Calculated properties

Task: estimate the GGA-PBEsol result for LuCuBi₂ (space group P4/nmm) (remark: without LO-TO splitting).
Answer: top zone-centre optical mode 143 cm-1